We ran HSE on CuV2F12 (copper vanadium fluoride) (P-1, triclinic) and found that its theoretical energy band gap of an isolated layer is 3.52 eV.
We ran r2SCAN+U on CrSnO4 (chromium tin oxide) (P21/c, monoclinic) and found that its average on-site IFC (Cr) is 356 N/m, its average on-site IFC (Sn) is 398 N/m and its average on-site IFC (O) is 231 N/m.
When Th4Cr2Co2Si6CSe2 (I4/mmm) is calculated with r²SCAN, the modulus of rigidity is 79 GPa and the tensile modulus is 195 GPa.
We ran r2SCAN + SOC on ZnTiO3 (zinc metatitanate) (P-1, triclinic) and found that its spin splitting of the valence band is 0.00 meV, its valence-band spin-splitting coefficient α is 0.00 eV Å, its conduction-band spin splitting is 0.00 meV and its conduction band spin splitting parameter αc is 0.00 eV Å.